With DFT (r2SCAN), we obtain for TiCr2Ni9 (P4/mmm) a saturation magnetisation μ_0M_s of 0.40 T and a Fermi-level spin polarization of 82 %.

Calculations on ZnTcF6 (P-31c) with DFT (r2SCAN) yield a CBM effective mass of 14.00 mₑ.

With r2SCAN + spin-orbit coupling, we obtain for electrons in BaSr3O4 (Cmmm) a max. power factor/τ (T = 300 K) of 9.1 ×10¹⁰ W/(m K² s), a max. power factor/τ (T = 600 K) of 28 ×10¹⁰ W/(m K² s) and a max. power factor/τ (T = 900 K) of 53 ×10¹⁰ W/(m K² s).

Calculations on LaPdAs (P63/mmc) with DFT (r2SCAN) yield an imaginary dielectric function ε2 (interband only) at 3 eV of 12 and an imaginary dielectric function ε2 (interband only) at 5 eV of 7.6.

With rVV10, we obtain for SnMoS3Te (P3m1) (remark: without LO-TO splitting) a highest optical phonon frequency at Γ of 405 cm^-1.

With DFT (r2SCAN), we obtain for CuSbO3F (P-1) (calculated at 600 K) a cubic-to-harmonic force ratio in percent at classical thermal displacements of 22, a percent 4-phonon contribution to τ⁻¹ of heat-carrying phonons of 15 and a percent of lattice heat conduction due to interband phonon tunneling of 13.

With hybrid DFT (HSE06), we obtain for a W-for-Nb substitution (WNb) in Li4TaNb3O12 (R3) (at (0, 0, 0.11), Wyckoff 3a) a zero-phonon line for hole capture in charge state 0 of 4.16 eV, a reorganisation energy λ for hole capture by a centre of charge 0 of 1.04 eV, a mean energy of the phonons coupled to hole capture by a centre of charge 0 of 85 meV, a lower bound on the Huang–Rhys factor S for hole capture in charge state 0 of 12.3, a crossing-point barrier for nonradiative multiphonon hole capture by the center in charge state 0 of 2.36 eV and a PL band maximum ħω_max for radiative capture of a VBM hole in charge state 0 of 3.13 eV.

With DFT (PBEsol), we obtain for Zn3S2Se (P3m1) (+1.5% (0001) biaxial strain) a lattice parameter a of 3.912 Å, a c-axis lattice parameter of 9.361 Å, a D_calc of 4.541 g/cm3, an average nearest-neighbour interatomic distance of 2.346 Å, a shortest Se nearest-neighbour distance of 2.419 Å and a longest Se bond length in the first coordination shell of 2.443 Å.

Calculations on a Ta-for-Sn substitution paired with a N-for-O substitution (TaSn–NO) in tetragonal rutile SnO2 with hybrid DFT (HSE06) (remark: N_O–Ta_Sn(+6) may not be converged; the host may rearrange around N_O–Ta_Sn(+6)) yield a metastable transition level ε(+6/+5) measured from the VBM of 1.15 eV and a metastable transition level ε(+6/+5) measured down from the CBM of 1.69 eV.

Calculations on Zn(HF)2(AsF6)2 (P-1) with r2SCAN+rVV10 yield an electron DOS mass mde of 0.81 mₑ, a NC (300 K) of 1.8e+19 cm⁻³, an energy separation between the two lowest conduction bands of 1.25 eV, an effective mass of holes of 10 mₑ, a hole DOS effective mass of 11 mₑ and a valence band effective density of states Nv at 300 K of 9.4e+20 cm⁻³.

Calculations on amorphous Sn72In28 oxide with r2SCAN+rVV10 (remark: a learned potential made the glass) yield a κ_min (Cahill-Pohl, 300 K) of 0.94 W/m-K, a glass-limit thermal conductivity from Cahill's formula for T ≫ ΘD of 1.0 W/m-K, a vL of 5.07 km s⁻¹ and a shear sound velocity of 2.62 km s⁻¹.

With DFT (PBEsol), we obtain for SrCa2PbTeSe3 (Pm) a Hill shear modulus of 27.64 GPa, a Young's modulus (Voigt–Reuss–Hill average) of 69.37 GPa, a maximum phonon frequency at Γ (simulation cell) of 219.6 cm^-1, an enthalpy of mixing ΔH_mix from the P2/m end members SrCa2PbTe4 and SrCa2PbSe4 of 22.01 meV per atom, a Voigt-Reuss-Hill Poisson ratio ν_VRH of 0.255 and a longitudinal wave velocity of the polycrystalline aggregate of 3.966 km s⁻¹.

With hybrid DFT (HSE06), we obtain for ZrTiV4 (F-43m) a volume of 15 Å3/atom.

With r2SCAN+rVV10 with HSE06 band edges, we obtain for an I-for-Te substitution (ITe) in BaMgTe2 (Pnma) (4c position, (x, y, z) = (0.13, 0.25, 0.75)) a transition level ε(+1/0) measured from the VBM of 1.93 eV and a transition level ε(+1/0) measured down from the CBM of 0.02 eV.

Calculations on MgAl2SiN4 (I-42m) with rev-vdW-DF2 yield a D_calc of 3.17 g/cm3 and a decomposition energy (negative if stable) of 37 meV per atom.

Calculations on Mn3Rh3Se8 (R-3m) with DFT (r2SCAN) yield a formation energy per atom of -0.7 eV/atom.

Calculations on Bi4SeS5 (C2/m) with r2SCAN + spin-orbit coupling (remark: The undoped crystal's own electrons and holes change the coefficient by 10 μV/K or more up to 10¹⁸ per cm³ at 300 K, up to 10²⁰ at 600 K and up to 10²⁰ at 900 K, and the second set's often at heavier doping and lower temperature too. Those values, of which some even have their sign reversed, hang on the gap, and on giving electrons and holes the same relaxation time. r2SCAN usually makes a gap too narrow. HSE06 gives these bands a gap of 0.44 eV) yield an undoped σ/τ along the least conducting axis at 300 K of 0.0053 ×10¹⁸ per Ω m s, an undoped σ/τ along the least conducting axis at 600 K of 0.14 ×10¹⁸ per Ω m s and an undoped σ/τ along the least conducting axis at 900 K of 0.54 ×10¹⁸ per Ω m s.

With hybrid DFT (HSE06), we obtain for Na3AlSe3 (P21/c) a calculated band gap of 3.5 eV.

Calculations on ScZrGa (I4mm) with PET-OMat-S (machine-learned potential) yield a bulk modulus B0 of 79 GPa.

With r2SCAN+rVV10, we obtain for C16H11ClOSe (P-1) a bulk modulus B0 of 12 GPa.

Calculations on Fm-3m CsH(100) on Immm CsO(010) with r2SCAN+rVV10 with HSE06 band edges yield a valence band discontinuity ΔEv (positive if higher in CsH) of -0.84 eV and a conduction band discontinuity ΔEc (positive if higher in CsH) of -0.85 eV.

Calculations on SrPd2Bi3 (C2/m) with r2SCAN+rVV10 yield a Sr-site Vzz of 4.06 ×10²¹ V/m², a strontium electric field gradient (EFG) asymmetry parameter of 0.55, a magnitude of e²qQ/h at the Sr site of 29.9 MHz and a highest zero-field quadrupole resonance frequency of the Sr nuclei of 4.87 MHz.

Calculations on Ca2Zn2GeSi (P-6m2) with DFT (r2SCAN) yield an opaque-surface solar absorptance α_sol of 49 %, a daylight transmittance of a 10 nm film of 16 %, a bandwidth of hyperbolic dispersion of 0.00 eV and an average interband contribution to Im(ε) in the 800–2500 nm range of 10.

Calculations on a (001)-oriented surface of YRuO3 (Pnma) (slab thickness = 5.1 Å) with HSEsol (remark: doubtful: this k-mesh is coarse for a metal) yield a surface electron affinity χ of 4.0 eV.

Calculations on Ho2NiSn6 (Cmmm) with DFT (r2SCAN) yield a Fermi-level DOS including spin-orbit effects of 0.32 per eV per atom.

Calculations on TlGeBrF2 (P21/m) with r2SCAN+rVV10 yield a Tl 6s orbital occupancy per atom of 1.9, a band center ε_6s − E_VBM of occupied Tl states of -3.14 eV, a Tl 6p orbital occupancy per atom of 0.5, a band center ε_6p − E_VBM of occupied Tl states of -3.06 eV, a Ge 4s orbital occupancy per atom of 1.6 and a band center ε_4s − E_VBM of occupied Ge states of -4.95 eV.

Calculations on BaCoRuO5 (P-1) with hybrid DFT (HSE06) yield a largest absolute integrated magnetization in any Co atomic sphere of 2.83 μB, a largest absolute integrated magnetization in any Ru atomic sphere of 1.56 μB and a largest absolute integrated magnetization in any O atomic sphere of 0.16 μB.

With DFT (r2SCAN), we obtain for LaMg3Ir2 (C2/m) a volume of 21 Å3/atom.

Calculations on CuCo11O16 (P2/m) with r2SCAN+U (remark: One compound that might be among its lowest competing phases, Cu5Co19O32 (structure by analogy, space group R3m, with 56 atoms in its primitive cell), went uncalculated, so the energy above the hull may be too low) yield a ΔE_hull of 5 meV per atom.

With r2SCAN+rVV10, we obtain for Tl(0001) on TaN(001) (rock salt structure) a θc of 0 degrees and an equilibrium interface separation deq of 2.74 Å.

Calculations on BaTi2F10 (C2/c) with DFT (r2SCAN) yield a CBM effective mass of 8.10 mₑ.

Calculations on H at an interstitial site (H_i) in Al4C2SeS (I-4) (in the growth environment that most promotes this defect) with r2SCAN with HSE06 band edges yield an E_f(q = +1, EF = E_VBM) of -0.25 eV and an E_f(q = -1, EF = E_VBM) of 3.49 eV.